First-principles data

When LiSeO3F (P1, no. 1) is calculated with r²SCAN, the formation energy per atom is -1.34 eV/atom.

We ran r²SCAN on KLuMn2Te4 (Cm) and found that its maximum local magnetic moment is 4.41 μ_B, its spontaneous magnetization is 0.00 T and its energy of the lowest non-ferromagnetic order relative to the ferromagnetic state is -70.4 meV per magnetic atom.